Calculated properties

| Compound | Symmetry | Case | Method | Reaction energy for release of solid selenium [eV per Se atom] | Weight loss as selenium in the first decomposition step [%] |
|---|---|---|---|---|---|
| monoclinic ordered CuAlSe1.5S0.5 | C2, monoclinic | species: Se, start: crystal | r²SCANh | 1.23 | 31.3 |